* tetragonal Ni4Zr3As4 (I-42m, no. 121): r²SCAN m* of holes parallel to the (001) plane 0.84 mₑ, hole effective mass along the c axis 0.86 mₑ
* monoclinic SrTlLiBr4 (P2_1/m, no. 11): r2SCAN+rVV10 m_h at 14° to [001] 1.4 mₑ, effective hole mass parallel to b 1.6 mₑ, hole eff. mass (14° from bc-plane normal) 3.9 mₑ
* Pd2OF2 (P1): r²SCAN hole mass 11° off the a-axis 2.4 mₑ, effective mass of holes at 14° to the ab-plane normal 2.9 mₑ, effective hole mass at 8 degrees from the direction perpendicular to the a–c plane 29 mₑ
* monoclinic AgPO2F2 (C2/c, no. 15): r²SCAN hole eff. mass (5° from bc-plane normal) 1.8 mₑ, m_h at 5° to [001] 46 mₑ
* orthorhombic ZrCl4 (zirconium tetrachloride) (Pca2_1, no. 29): r2SCAN+rVV10 effective hole mass parallel to b 2.9 mₑ, hole effective mass along the c axis 8.8 mₑ, hole effective mass along a 40 mₑ
* tetragonal Mg2BaF6 (P4/mmm, no. 123): r²SCAN m* of holes parallel to the (001) plane 22 mₑ, hole effective mass along the c axis 5.8 mₑ
* rhombohedral CrAgLi2Cl6 (R3, no. 146): r2SCAN+U m* of holes parallel to the (001) plane 5.8 mₑ, hole effective mass along the c axis 5.6 mₑ
* orthorhombic Y2SiP4O15 (P2_12_12, no. 18): r²SCAN hole effective mass along a 2.0 mₑ, hole effective mass along the c axis 4.2 mₑ
* monoclinic NpNaN2 (C2/m, no. 12): r²SCAN hole effective mass along a direction 2° from [101] 8.7 mₑ, effective hole mass parallel to b 26 mₑ
* KAc2AlO5 (I4/mcm): r²SCAN m* of holes parallel to the (001) plane 0.80 mₑ, hole effective mass along the c axis 16 mₑ
* β-selenium dioxide: r2SCAN+rVV10 hole effective mass along the c axis 2.0 mₑ, hole effective mass along a 2.8 mₑ, effective hole mass parallel to b 4.9 mₑ
* tetragonal Ce2La2O5Se2 (I4/mmm, no. 139): r²SCAN m* of holes parallel to the (001) plane 0.56 mₑ
* monoclinic Cr5FrS8 (C2/m, no. 12): r²SCAN hole effective mass along a direction 14° from [10−1] 0.79 mₑ, effective hole mass parallel to b 4.3 mₑ
* orthorhombic PuZnKSe3 (Cmcm, no. 63): r2SCAN+rVV10 hole effective mass along the c axis 0.42 mₑ, hole effective mass along a 2.3 mₑ
* triclinic C32H28N2S4 (P-1, no. 2): r2SCAN+rVV10 hole eff. mass (10° from bc-plane normal) 8.2 mₑ, hole effective mass along a direction 7° from [011] 12 mₑ
* triclinic La3SbO7 (P-1, no. 2): r²SCAN effective hole mass at 2 degrees from the direction perpendicular to the a–c plane 2.7 mₑ, m_h at 9° to [001] 6.4 mₑ, hole mass 9° off the a-axis 8.3 mₑ
* RbScIn2Br6 (R-3): r2SCAN+rVV10 m* of holes parallel to the (001) plane 2.2 mₑ, hole effective mass along the c axis 11 mₑ
* orthorhombic K5OBr2Cl (Immm, no. 71): r2SCAN+rVV10 hole effective mass along a 0.61 mₑ